First-principles data

Formula; Space group; Method; Nearest neighbours (Al–O) [Å]; Nearest neighbours (V–O) [Å]
monoclinic Al2V4O9; C2/c; r2SCAN+U; 1.86; 1.92